DFT results

When weberite-type O7Sm3Ta (C2221) is calculated with DFT-r2SCAN, the stiffness matrix element C44 is 106 GPa, the stiffness matrix element C55 is 87.2 GPa and the stiffness matrix element C66 is 76.1 GPa. When α-zinc metaphosphate is calculated with DFT-r2SCAN, the stiffness matrix element C44 is 54.9 GPa, the stiffness matrix element C55 is 48.8 GPa, the stiffness matrix element C66 is 34.1 GPa, the stiffness matrix element C15 is 12.9 GPa, the stiffness matrix element C25 is 1.0 GPa and the stiffness matrix element C35 is -30.7 GPa.